Computed values

r²SCAN+rVV10 predicts that AgTeI3 (P1) has an average net Bader charge per Ag atom of 0.36 e, an average net Bader charge per Te atom of 0.40 e and an average net Bader charge per I atom of -0.25 e.
r2SCAN predicts that Ca3Mg2Al4 (C2/m) has an average net Bader charge per Ca atom of 1.26 e, an average net Bader charge per Mg atom of 1.18 e and an average net Bader charge per Al atom of -1.54 e.
r²SCAN+U predicts that RaCeMn2O5 (P4/mmm) has an average net Bader charge per Ra atom of 1.59 e, an average net Bader charge per Ce atom of 2.22 e, an average net Bader charge per Mn atom of 1.54 e and an average net Bader charge per O atom of -1.38 e.
r2SCAN gives NbRhIn (P63/mmc) an average net Bader charge per Nb atom of 0.87 e, an average net Bader charge per Rh atom of -1.04 e and an average net Bader charge per In atom of 0.17 e.
r2SCAN gives ScZrZnAl (P4mm) an average net Bader charge per Sc atom of 1.36 e, an average net Bader charge per Zr atom of 0.93 e, an average net Bader charge per Zn atom of -1.17 e and an average net Bader charge per Al atom of -1.12 e.
r2SCAN predicts that Mg2ZnAl9 (P4/mmm) has an average net Bader charge per Mg atom of 1.55 e, an average net Bader charge per Zn atom of -0.50 e and an average net Bader charge per Al atom of -0.29 e.
r²SCAN+rVV10 gives Tl2Cr3Te6 (C2/m) an average net Bader charge per Tl atom of 0.49 e, an average net Bader charge per Cr atom of 1.00 e and an average net Bader charge per Te atom of -0.66 e.
r²SCAN+rVV10 predicts that C22H42N4NiO6 (P-1) has an average net Bader charge per N atom of -1.10 e, an average net Bader charge per H atom of 0.08 e, an average net Bader charge per Ni atom of 1.22 e, an average net Bader charge per C atom of 0.34 e and an average net Bader charge per O atom of -1.28 e.
r2SCAN gives Sr3La2PuN6 (C2/m) an average net Bader charge per Sr atom of 1.43 e, an average net Bader charge per La atom of 1.82 e, an average net Bader charge per Pu atom of 2.14 e and an average net Bader charge per N atom of -1.68 e.
r²SCAN+U+rVV10 gives Mn2BrF3 (P-3m1) an average net Bader charge per Mn atom of 1.58 e, an average net Bader charge per Br atom of -0.65 e and an average net Bader charge per F atom of -0.83 e.
r2SCAN gives Sc4MgCuGa2 (R-3m) an average net Bader charge per Sc atom of 1.36 e, an average net Bader charge per Mg atom of 1.20 e, an average net Bader charge per Cu atom of -1.61 e and an average net Bader charge per Ga atom of -2.52 e.
r2SCAN predicts that Ni5Cu4 (I4/mmm) has an average net Bader charge per Ni atom of -0.02 e and an average net Bader charge per Cu atom of 0.03 e.
r2SCAN predicts that Ce2Mn2C3 (C2/m) has an average net Bader charge per Ce atom of 1.50 e, an average net Bader charge per Mn atom of 0.79 e and an average net Bader charge per C atom of -1.52 e.
r2SCAN predicts that TiNiP2 (Pnma) has an average net Bader charge per Ti atom of 1.47 e, an average net Bader charge per Ni atom of 0.08 e and an average net Bader charge per P atom of -0.78 e.
r2SCAN gives Pd6Zn5As (Immm) an average net Bader charge per Pd atom of -0.41 e, an average net Bader charge per Zn atom of 0.50 e and an average net Bader charge per As atom of -0.04 e.
r2SCAN predicts that SrLaZn (I4mm) has an average net Bader charge per Sr atom of 1.07 e, an average net Bader charge per La atom of 0.46 e and an average net Bader charge per Zn atom of -1.52 e.